formula, space group, case, method, remark, result, measured
Sn₃Ir₂Ti₃, #189, -, r2SCAN meta-GGA, -, d ln μ/d ln V of the magnetic moment μ 2.85; modulus of hydrostatic compression 149 GPa, -
Ag2ZnTiTe4, I-42m, "temperature: 600, bands: hse06, carriers: holes, doping: 19", "strained cells' levels (r2SCAN, without spin-orbit coupling)", -, valence-band deformation potential 1.7 eV, -
Al₄BaO₇, #31, barium self-interstitial (Baᵢ), r2SCAN with HSE06 band edges, further charges may be stable, ZPL position for hole capture by a center of charge +1 5.13 eV; reorganisation energy λ for hole capture by a centre of charge +1 0.77 eV; average phonon energy for hole capture in charge state +1 62 meV; emission peak energy for radiative hole capture in charge state +1 4.36 eV; emission linewidth at 300 K for hole capture by the +1 charge state 0.56 eV, -
Co₃IrSi₂, #26, "neutral iridium-on-cobalt antisite (IrCo) (next to 4 Si), 24-atom cell, from the pure elements", GGA-PBEsol, -, E_form 0.36 eV, -
AgNiLa, #63, -, r2SCAN meta-GGA, -, ε_2^inter(0.5 eV) 37; ε_2^inter(0.75 eV) 41; ε_2^inter(1 eV) 31; ε_2^inter(1.25 eV) 28; ε_2^inter(1.5 eV) 25; ε_2^inter(2 eV) 16, -
ordered LuI₀.₅Cl₀.₅Br₂, #1, -, rVV10, without LO-TO splitting, top zone-centre optical mode 232 cm⁻¹, -
CsAuPo, Pmma, -, r2SCAN+rVV10, -, "hole effective mass along a 0.36 m0; b-axis hole effective mass 0.71 m0; m*_h,∥c 0.72 m0", -
DySI, #59, electron carriers, r2SCAN + spin-orbit coupling, -, highest power factor normalised by the relaxation time at 300 K 28 ×10¹⁰ W/(m K² s); highest power factor normalised by the relaxation time at 600 K 60 ×10¹⁰ W/(m K² s); highest power factor normalised by the relaxation time at 900 K 83 ×10¹⁰ W/(m K² s), -
junction between AlₓGa₁₋ₓN (x = 0.1875) and AlₓGa₁₋ₓN (x = 0.3125) on a (0001) Al₀.₁₈₇₅Ga₀.₈₁₂₅N substrate, -, -, HSE06 + spin-orbit coupling, this method failed a lab check: barrier for holes, VBO (Al₀.₁₈₇₅Ga₀.₈₁₂₅N relative to Al₀.₃₁₂₅Ga₀.₆₈₇₅N) 0.120 eV, -
ThPt₂Se₄, #12, -, "r2SCAN+rVV10 with the gap of HSE06, with independent particles", -, film extinction coefficient at 248 nm 2.24; refractive index n of the film at 248 nm 2.47, -
GaPd₅Sc₆, #65, -, r2SCAN meta-GGA, -, density of states at the Fermi level 0.63 per eV per atom, -
amorphous As33Se53S14, -, -, r2SCAN meta-GGA, a learned potential made the glass, ε(0) 10.2, -
CaₓSr₁₋ₓSnO₃ (x = 0.375), #62, random-alloy phase, HSE06 hybrid DFT, -, calculated band gap with SOC 3.75 eV; calculated smallest direct gap 3.93 eV; calculated band-gap bowing 0.13 eV, -
Li2WO4, R-3, -, r2SCAN meta-GGA, -, distance to the convex hull 0.0 meV per atom; cohesive energy per atom 5.63 eV atom⁻¹; density 4.60 g/cm3; E_form (SOC) -2.415 eV atom⁻¹, formation enthalpy = -1604 kJ/mol (trigonal)
HgAu₂SiTe₄, #121, -, r2SCAN meta-GGA, -, lowest optical phonon frequency at Γ (imaginary shown as negative) 10.17 cm⁻¹, -
GaRuSr₂O₆, #225, -, SCAN+rVV10, not the ground state, hole effective mass (harmonic mean over directions) 1.794 m0; largest on-site spin moment 1.964 μB, -